compound; space group; method; result
Pb4Zn4S7Se; P3m1; rev-vdW-DF2; "unit cell volume 424.2 Å³; number of atoms in the cell 16"
cubic ordered Ta0.75Nb0.25Al3; No. 229; SevenNet-0 (machine-learned potential); "unit cell volume (32 atoms) 511.9 Å³; volume per atom 16.00 Å³"
trigonal SbS; No. 164; r²SCAN+D3(BJ); "unit cell volume 306.8 Å³; number of atoms in the cell 12; volume per atom 25.56 Å³"
monoclinic ordered Mg0.5Zn0.25Cd0.25Se; No. 8; LDA; "unit-cell volume (16 atoms) 394.9 Å³; volume per atom 24.68 Å³"